formula, symmetry, method, distance to the next valence band [eV]
CsNa2Y2(BO3)(PO4)2, Cmcm, r2SCAN, 0.00